{"formula": "CaMg3SiN4", "sg": "I4_1/a", "case": "lithium replacing magnesium, at (0.02, 0.09, 0.06), Wyckoff 16f, defect E_form minimized over allowed chemical potentials", "xc": "r2SCAN with HSE06 band edges", "remark": "further charges may be stable", "energy of formation for net charge 0 with the electron chemical potential at the VBM [eV]": 1.48, "energy of formation for net charge -1 with the electron chemical potential at the VBM [eV]": 2.30}
{"formula": "Ba4Mn3AmO12", "sg": "R-3m", "xc": "r2SCAN+U", "density of states effective mass for electrons [m0]": 19, "300 K effective density of conduction-band states NC [cm⁻³]": 2.1e+21, "spacing of the two lowest conduction bands in the spin channel of the CBM [eV]": 0.00, "effective mass of a hole (m*h) [m0]": 21, "mdh* [m0]": 11, "Nv at 300 K [cm⁻³]": 9.4e+20}
{"formula": "Ni2VSe4", "sg": "P-42m", "xc": "r2SCAN+rVV10", "shear modulus [GPa]": 13.5, "elastic modulus (E) [GPa]": 34.6, "Poisson coefficient": 0.29, "ρ [g/cc]": 5.14, "bulk modulus [GPa]": 23.5, "Ranganathan–Ostoja-Starzewski anisotropy index": 3.0}
{"formula": "ErCuS2", "sg": "Pnma", "xc": "r2SCAN", "F_vib including zero-point energy at 50 K [meV per atom]": 32, "F_vib including zero-point energy at 100 K [meV per atom]": 28, "F_vib including zero-point energy at 200 K [meV per atom]": 8, "F_vib including zero-point energy at 298 K [meV per atom]": -23, "F_vib including zero-point energy at 600 K [meV per atom]": -159, "F_vib including zero-point energy at 1000 K [meV per atom]": -398}
{"formula": "CeMn2UO8", "sg": "I-4", "xc": "HSE06", "largest magnitude of the magnetisation integrated over one Mn-centred atomic sphere [μ_B]": 3.24, "largest magnitude of the magnetisation integrated over one U-centred atomic sphere [μ_B]": 0.17}
{"formula": "TiTa2Nb2", "sg": "C2/m", "xc": "HSE06", "lowest zone-centre optic mode frequency (negative when imaginary) [cm^-1]": 57.62}
{"formula": "Mg2FeGa3", "sg": "Cmcm", "xc": "r2SCAN", "D(EF) [per eV per atom]": 0.28}
{"formula": "alpha-zinc(II) sulfate", "case": "lithium replacing zinc, defect formation energy minimized over growth conditions", "xc": "r2SCAN with HSE06 band edges", "remark": "further charges may be stable; By its imaginary polar vibration the perfect crystal would distort at 0 K, and these numbers are for the undistorted form", "E_form (EF at midgap) [eV]": -0.67}
{"formula": "CuAlSeS", "sg": "Cc", "xc": "a fit to the RPA's screening (on r2SCAN's bands)", "range-separation parameter [Å⁻¹]": 1.26}
{"formula": "Gd2Cu2Tl", "sg": "Cmmm", "xc": "r2SCAN", "avg. Bader vol. (Gd) [Å3]": 19.3, "avg. Bader vol. (Cu) [Å3]": 19.1, "avg. Bader vol. (Tl) [Å3]": 33.2}
{"formula": "SbNO2F6", "sg": "Cmmm", "xc": "r2SCAN+D3(BJ)", "remark": "doubtful", "calculated minimum vertical band gap [eV]": 4.130}
{"formula": "YSi2(001) (I4_1/amd)/GaN(100) (F-43m)", "xc": "r2SCAN+rVV10", "closest atomic contact across the interface [angstrom]": 1.80, "interface dipole barrier [eV]": 1.80}
{"formula": "C5N4", "sg": "R3c", "case": "external pressure of 2 GPa", "xc": "rVV10", "mean atomic volume [Å³ per atom]": 12}
{"formula": "Ti3Pd2Zn", "sg": "P4mm", "xc": "HSE06", "calculated E_gap [eV]": 0.0}
{"formula": "LiRaYO3", "sg": "Cmcm", "xc": "r2SCAN+SOC", "energy separation of the spin-split valence bands [meV]": 0.00, "linear-in-k valence-band spin-splitting parameter [eV Å]": 0.00, "SOC-induced conduction-band spin splitting [meV]": 0.00, "linear spin-splitting coefficient of the conduction band [eV Å]": 0.00}
{"formula": "BaCaMgSbP", "sg": "Cmc2_1", "xc": "r2SCAN and r2SCAN+rVV10", "highest LO frequency of the IR-active modes [cm^-1]": 332}
{"formula": "Pb2C", "sg": "I-4m2", "xc": "PBEsol", "lowest zone-centre optic mode frequency (negative when imaginary) [cm^-1]": 25.82}
{"formula": "CaLaFeCrO6", "sg": "Pc", "xc": "r2SCAN+U shifted to the HSE06 gap", "RI (long-wavelength limit)": 2.36, "optical dielectric constant": 5.58, "RI at 589 nm": 2.68, "long-wavelength birefringence": 0.126, "birefringence value (Δn) at λ = 589 nm": 0.204, "direct absorption edge (α = 1 μm⁻¹) [eV]": 2.19}
{"formula": "YTi4N6", "sg": "Cmcm", "case": "(100) facet, outermost layer YTi4N6, subsurface YTi4N6", "xc": "r2SCAN", "surface energy [J/m²]": 2.4}
{"formula": "TaPd2Au6", "sg": "C2/m", "xc": "r2SCAN", "44 component of the elastic stiffness tensor in Voigt notation [GPa]": 73.5, "55 component of the elastic stiffness tensor in Voigt notation [GPa]": 40.2, "66 component of the elastic stiffness tensor in Voigt notation [GPa]": 29.7, "15 component of the elastic stiffness tensor in Voigt notation [GPa]": 0.1, "25 component of the elastic stiffness tensor in Voigt notation [GPa]": 2.9, "35 component of the elastic stiffness tensor in Voigt notation [GPa]": 2.3}
{"formula": "La4Rh3Pt", "sg": "Pmm2", "xc": "r2SCAN", "bulk modulus B [GPa]": 83}
{"formula": "CaGdAl3O7", "sg": "P2_1", "xc": "r2SCAN", "Nv at 300 K [cm⁻³]": 5.4e+20, "energy separation to the next valence band of the same spin [eV]": 0.00, "energy distance to the opposite-spin VBM [eV]": 0.06}
{"formula": "Na2Fe3F8", "sg": "C2/m", "xc": "r2SCAN+U shifted to the HSE06 gap", "RI (long-wavelength limit)": 1.45, "optical dielectric constant": 2.09, "RI at 589 nm": 1.46, "long-wavelength birefringence": 0.021, "birefringence value (Δn) at λ = 589 nm": 0.024, "Abbe no.": 59}
{"formula": "Sn3GeSe4", "sg": "Pm", "xc": "r2SCAN+rVV10 shifted to the HSE06 gap", "refractive index at 589 nm in a direction 11° from the a axis": 4.72, "refractive index nb at 589 nm": 5.29, "589 nm refractive index for polarization 11° off the c-axis": 5.53}